PBEsol predicts that rhombohedral TiInSeS [No. 160] (remark: without LO-TO splitting) has a highest phonon wavenumber at q = 0 (without LO–TO splitting) of 356 1/cm.
HSE06 predicts that tetragonal ScB3N4 [No. 115] (in the unit cell of AlB3N4) (remark: without LO-TO splitting) has a highest phonon wavenumber at q = 0 (without LO–TO splitting) of 1215 1/cm.
PET-OMAD-S (machine-learned potential) gives monoclinic Sr2Cd4AlInSi2 [No. 5] (remark: without LO-TO splitting) a highest phonon wavenumber at q = 0 (without LO–TO splitting) of 318 1/cm.
PET-OMat-S (machine-learned potential) gives trigonal PdCu3Au3In5 [No. 156] (remark: without LO-TO splitting) a highest phonon wavenumber at q = 0 (without LO–TO splitting) of 205 1/cm.
PBEsol gives triclinic CdAlGaSe3Te [No. 1] (under biaxial strain of +3% in the (100) plane) (remark: without LO-TO splitting) a highest phonon wavenumber at q = 0 (without LO–TO splitting) of 348 1/cm.
PBEsol gives tetragonal Ti2AlCu [No. 123] (remark: without LO-TO splitting) a highest phonon wavenumber at q = 0 (without LO–TO splitting) of 368 1/cm.
r2SCAN+U predicts that monoclinic Na2Ni(SO4)2·4H2O [No. 14] (remark: without LO-TO splitting) has a highest phonon wavenumber at q = 0 (without LO–TO splitting) of 3546 1/cm.
PET-OMAD-S (machine-learned potential) gives trigonal Al3PAs2 [No. 156] (remark: without LO-TO splitting) a highest phonon wavenumber at q = 0 (without LO–TO splitting) of 423 1/cm.
MACE-MPA-0 (machine-learned potential) predicts that Pt2P3N [P21] (-1.5% uniaxial strain along [010]) (remark: without LO-TO splitting) has a highest phonon wavenumber at q = 0 (without LO–TO splitting) of 574 1/cm.
PET-MAD-S 1.6 (machine-learned potential) predicts that HgNi [Pm-3m] (-1.5% biaxial strain in the (001) plane) (remark: without LO-TO splitting) has a highest phonon wavenumber at q = 0 (without LO–TO splitting) of 182 1/cm.
r2SCAN+U gives CaMoSiO5 [C2/c] (remark: without LO-TO splitting) a highest phonon wavenumber at q = 0 (without LO–TO splitting) of 923 1/cm.
r2SCAN predicts that RbCsMgBrCl3 [I4mm] (+2% biaxial strain in the (001) plane) (remark: without LO-TO splitting) has a highest phonon wavenumber at q = 0 (without LO–TO splitting) of 273 1/cm.
r2SCAN+rVV10 gives CuC4ONH7Cl [C2/m] (remark: without LO-TO splitting) a highest phonon wavenumber at q = 0 (without LO–TO splitting) of 3145 1/cm.
SevenNet-l3i5 (machine-learned potential) gives InGaPAs [Pm] (remark: without LO-TO splitting) a highest phonon wavenumber at q = 0 (without LO–TO splitting) of 325 1/cm.
LDA gives AuAlSe2 [P42/m] (remark: without LO-TO splitting) a highest phonon wavenumber at q = 0 (without LO–TO splitting) of 424 1/cm.
r2SCAN gives hexagonal BaLaCu4 [No. 191] (in the unit cell of BaLaZn4) (remark: without LO-TO splitting) a highest phonon wavenumber at q = 0 (without LO–TO splitting) of 118 1/cm.